With PBEsol+DMFT, we obtain for orthorhombic Hf1 N2 Ti1 Zr2 [Amm2, #38] a coefficient of the T-linear term in the electronic heat capacity of 7.848 mJ/(mol K²).

Calculations on the (010) surface plane of orthorhombic Ni₂Si (dinickel silicide) [Pmmn, #59] (3.8-Å-thick slab) with PBEsol+DMFT yield a coefficient of the T-linear term in the electronic heat capacity of 12.015 mJ/(mol K²).

Calculations on hexagonal Ba1 Rh3 Zn2 [P6/mmm, #191] with PBEsol+DMFT yield a coefficient of the T-linear term in the electronic heat capacity of 11.994 mJ/(mol K²).

With PBEsol+DMFT, we obtain for tetragonal Co2 Cr1 Fe1 [I-4m2, #119] a coefficient of the T-linear term in the electronic heat capacity of 25.756 mJ/(mol K²).

Calculations on tetragonal Ag1 Cu2 Se4 Ti1 [I-42m, #121] (lattice parameters set to AgCu₂SnSe₄ values) with PBEsol+DMFT yield a coefficient of the T-linear term in the electronic heat capacity of 25.672 mJ/(mol K²).

With PBEsol+DMFT, we obtain for orthorhombic Co1 Mo1 Ti1 W1 [Imm2, #44] a coefficient of the T-linear term in the electronic heat capacity of 15.544 mJ/(mol K²).

With PBEsol+DMFT, we obtain for tetragonal Bi1 Cu1 Fe1 [P4/nmm, #129] (ε_[001] = -0.8%, uniaxial) a coefficient of the T-linear term in the electronic heat capacity of 78.39 mJ/(mol K²).

Calculations on the (100) surface plane of tetragonal Fe1 Ir1 La1 Si2 [I-4m2, #119] (10.2-Å-thick slab) with PBEsol+DMFT yield a coefficient of the T-linear term in the electronic heat capacity of 35.105 mJ/(mol K²).

With PBEsol+DMFT, we obtain for cubic CoGe₂ (cobalt digermanide) [Fm-3m, #225] a coefficient of the T-linear term in the electronic heat capacity of 3.354 mJ/(mol K²).

With PBEsol+DMFT, we obtain for rhombohedral Ir2 Ni1 Ru5 [R-3m, #166] a coefficient of the T-linear term in the electronic heat capacity of 37.656 mJ/(mol K²).

With PBEsol+DMFT, we obtain for tetragonal Al2 Nb1 Pt1 [P4/mmm, #123] (ε_[001] = -1.5%, uniaxial) a coefficient of the T-linear term in the electronic heat capacity of 5.672 mJ/(mol K²).

Calculations on monoclinic Co2 Cu3 [C2/m, #12] with PBEsol+DMFT yield a coefficient of the T-linear term in the electronic heat capacity of 57.80 mJ/(mol K²).

Calculations on rhombohedral Al4 Mn1 Pd2 [R-3m, #166] (lattice parameters set to MnNi₂Al₄ values) with PBEsol+DMFT yield a coefficient of the T-linear term in the electronic heat capacity of 35.315 mJ/(mol K²).

With PBEsol+DMFT, we obtain for full-Heusler VCo₂Si a coefficient of the T-linear term in the electronic heat capacity of 37.800 mJ/(mol K²).

With PBEsol+DMFT, we obtain for orthorhombic Pd1 V4 [Fmmm, #69] a coefficient of the T-linear term in the electronic heat capacity of 18.340 mJ/(mol K²).

With PBEsol+DMFT, we obtain for hexagonal Ge1 Pd3 Si2 Y3 [P-62m, #189] a coefficient of the T-linear term in the electronic heat capacity of 10.566 mJ/(mol K²).